Calculated properties

Formula, Space group, System, Method, (PF/τ)_max (300 K) [×10¹⁰ W/(m K² s)], (PF/τ)_max (600 K) [×10¹⁰ W/(m K² s)], (PF/τ)_max (900 K) [×10¹⁰ W/(m K² s)]
FSTb, P4/nmm, n-type carriers, HSE06, 3.0, 8.4, 15
AsPRh, P2₁/c, hole-type charge carriers, HSE06 + spin-orbit coupling, 13, 41, 73
CdS, R3m, n-type carriers, r2SCAN + spin-orbit coupling, 1.6, 4.4, 8.1
Sr₂Sn(Se₄)(OH)₆·6H₂O, P1̄, n-type carriers, HSE06 + spin-orbit coupling, 9.1, 19, 28